Computed values

two-layer MgB2Se6 / r2SCAN+rVV10 (remark: this method failed a lab check: work of separation) / work of separation: 0.261 J m-2
α-Co2Si(100)/hexagonal CdS(11-20) stack / r2SCAN+rVV10 (remark: this method failed a lab check: work of separation) / work of separation: 2.17 J m-2
Ag(001) on C-ended Ti3AlC(001) (antiperovskite structure) / r2SCAN+rVV10 / work of separation: 1.99 J m-2 / work of adhesion (capped at twice the metal surface energy): 1.99 J m-2 / equilibrium contact angle: 58 ° / interface distance d_int: 2.11 Å
monoclinic CoGe(001)/hexagonal Tb(10-10) stack / r2SCAN+rVV10 / work of separation: 3.95 J m-2 / shortest interatomic distance across the interface: 2.61 Å / work function of the film minus that of the substrate: 0.401 eV
tetragonal Bi2O2Se(103)/tetragonal Ga2AsP(100) [zincblende (110)] stack / r2SCAN+rVV10 / work of separation: 0.816 J m-2 / shortest interatomic distance across the interface: 1.65 Å / dipole potential step across the interface: -0.711 eV
orthorhombic YFeO3(100)/cubic GaP(110) stack / r2SCAN+rVV10 / work of separation: 1.41 J m-2 / shortest interatomic distance across the interface: 1.96 Å / dipole potential step across the interface: -1.26 eV
P42/mnm TaO2(110) on P6/mmm LaZn5(0001) / r2SCAN+rVV10 / work of separation: 1.62 J m-2 / shortest interatomic distance across the interface: 1.99 Å / work function of the film minus that of the substrate: -0.322 eV
rhombohedral LaCuO2(01-12)/tetragonal AlInP2(100) [zincblende (110)] stack / r2SCAN+rVV10 / work of separation: 0.87 J m-2 / shortest interatomic distance across the interface: 1.76 Å / dipole potential step across the interface: -1.42 eV
W2C(101) (ζ-Fe2N structure)/CuAu(101) interface / r2SCAN+rVV10 / work of separation: 3.08 J m-2 / work of adhesion (capped at twice the metal surface energy): 2.81 J m-2 / equilibrium contact angle: 0 ° / interface distance d_int: 1.89 Å
orthorhombic Ag2O3(010)/hexagonal WSe2(0001) stack / r2SCAN+rVV10 / work of separation: 0.579 J m-2 / shortest interatomic distance across the interface: 1.69 Å / dipole potential step across the interface: 1.54 eV
face-centered cubic Pt(110)/orthorhombic Pb3O4(100) stack / r2SCAN+rVV10 (remark: this method failed a lab check: work of separation) / work of separation: 1.47 J m-2
Pa-3 PdAs2(100) on I4/mmm SnF4(001) / r2SCAN+rVV10 (remark: this method failed a lab check: work of separation) / work of separation: 0.38 J m-2
tetragonal Ta2B(101)/hexagonal Si3N4(10-10) stack / r2SCAN+rVV10 (remark: this method failed a lab check: work of separation) / work of separation: 3.47 J m-2
rhombohedral CsICl2(11-20)/rhombohedral Ge4As2Te7(0001) stack / r2SCAN+rVV10 / work of separation: 0.243 J m-2 / shortest interatomic distance across the interface: 3.87 Å / dipole potential step across the interface: -0.0624 eV
rhombohedral KLaO2(0001)/monoclinic La2SiO5(10-1) stack / r2SCAN+rVV10 / work of separation: 0.21 J m-2 / shortest interatomic distance across the interface: 2.67 Å / dipole potential step across the interface: -0.46 eV
tetragonal Ni3P(100)/cubic TaN(100) stack / r2SCAN+rVV10 / work of separation: 3.31 J m-2 / shortest interatomic distance across the interface: 1.91 Å / work function of the film minus that of the substrate: 1.69 eV
CoSi(110) (FeSi structure)/Bi(0001) interface / r2SCAN+rVV10 / work of separation: 1.00 J m-2 / work of adhesion (capped at twice the metal surface energy): 0.62 J m-2 / equilibrium contact angle: 0 ° / interface distance d_int: 1.51 Å
P4/mmm TiAl(001) on Pm-3m VIr3(111), fit 4 / r2SCAN+rVV10 / work of separation: 5.82 J m-2 / shortest interatomic distance across the interface: 2.44 Å / work function of the film minus that of the substrate: -0.901 eV
hexagonal TiB2(10-12)/body-centered cubic Mo(110) stack / r2SCAN+rVV10 / work of separation: 4.51 J m-2 / shortest interatomic distance across the interface: 2.15 Å / work function of the film minus that of the substrate: -1.24 eV
I-42d CuAlS2(110) on C2/m As2Te3(201) / r2SCAN+rVV10 / work of separation: 0.268 J m-2 / shortest interatomic distance across the interface: 2.70 Å / dipole potential step across the interface: 1.08 eV
P-6m2 TaN(10-10) on P42/mnm GeO2(100) / r2SCAN+rVV10 (remark: this method failed a lab check: work of separation) / work of separation: 1.28 J m-2
monoclinic Ta2Te3(20-1)/cubic YPt3(110) stack / r2SCAN+rVV10 / work of separation: 1.67 J m-2 / shortest interatomic distance across the interface: 2.44 Å / work function of the film minus that of the substrate: -0.07 eV
t-ZrO2(001)/cubic Sc2O3(100) stack / r2SCAN+rVV10 / work of separation: 1.89 J m-2 / shortest interatomic distance across the interface: 2.12 Å / dipole potential step across the interface: 0.49 eV
orthorhombic Ag2BaSnSe4(010)/cubic Ge(111) stack / r2SCAN+rVV10 / work of separation: 1.14 J m-2 / shortest interatomic distance across the interface: 2.46 Å / dipole potential step across the interface: 0.0868 eV
P42/mnm RuO2(101) on I4/mmm Bi2O2Se(112) / r2SCAN+rVV10 (remark: this method failed a lab check: work of separation) / work of separation: 0.62 J m-2
tetragonal AgAlS2(101)/tetragonal TlInSe2(211) stack / r2SCAN+rVV10 / work of separation: 0.719 J m-2 / shortest interatomic distance across the interface: 2.45 Å / dipole potential step across the interface: 0.999 eV
F-43m ZnS(100) on I-42m Cu2ZnGeS4(001) / r2SCAN+rVV10 / work of separation: 1.45 J m-2 / shortest interatomic distance across the interface: 2.25 Å / dipole potential step across the interface: 0.736 eV
hexagonal CdSe(10-10)/cubic GeTe(111) stack / r2SCAN+rVV10 / work of separation: 0.537 J m-2 / shortest interatomic distance across the interface: 2.51 Å / dipole potential step across the interface: 0.0898 eV
hexagonal Mg(10-10)/orthorhombic Fe3C(010) stack / r2SCAN+rVV10 / work of separation: 1.90 J m-2 / shortest interatomic distance across the interface: 2.25 Å / work function of the film minus that of the substrate: -0.409 eV
GeO2(110) (rutile structure)/Co(0001) interface / r2SCAN+rVV10 (remark: this method failed a lab check: a work of adhesion's change between two substrates) / work of separation: 1.58 J m-2 / work of adhesion (capped at twice the metal surface energy): 1.58 J m-2 / equilibrium contact angle: 112 °
orthorhombic Nb3B4(101)/orthorhombic TiSi(001) stack, lattice match 4 / r2SCAN+rVV10 / work of separation: 3.16 J m-2 / shortest interatomic distance across the interface: 2.10 Å / work function of the film minus that of the substrate: 0.0447 eV
trigonal Ag2F(10-10)/orthorhombic FeP2(001) stack / r2SCAN+rVV10 (remark: this method failed a lab check: work of separation) / work of separation: 1.90 J m-2